Calculations on silver-site samarium in chalcopyrite AgAlS2 in I-42d, #122 with r2SCAN with HSE06 band edges yield a N_unpaired (excluding 4f, q = +2) of 0.00, a N_unpaired (excluding 4f, q = +1) of 1 and a N_unpaired (excluding 4f, q = 0) of 0.00.

With r2SCAN with HSE06 band edges, we obtain for Er on Sr's site in Sr(NO3)2 in Pa-3 (remark: further charges may be stable) a N_unpaired (excluding 4f, q = +1) of 0.00, a N_unpaired (excluding 4f, q = 0) of 1 and a N_unpaired (excluding 4f, q = -1) of 0.00.

With r2SCAN+rVV10 with HSE06 band edges, we obtain for sodium-site holmium in elpasolite Cs2NaErCl6 a N_unpaired (excluding 4f, q = +2) of 0.00, a N_unpaired (excluding 4f, q = +1) of 1, a N_unpaired (excluding 4f, q = 0) of 2 and a N_unpaired (excluding 4f, q = -1) of 3.

Calculations on an erbium-site vacancy in ErMoO4F in P2_1/c, #14 with r2SCAN with HSE06 band edges yield a N_unpaired (excluding 4f, q = +2) of 1, a N_unpaired (excluding 4f, q = +1) of 0.00, a N_unpaired (excluding 4f, q = -1) of 0.00, a N_unpaired (excluding 4f, q = -2) of 1 and a N_unpaired (excluding 4f, q = -3) of 0.00.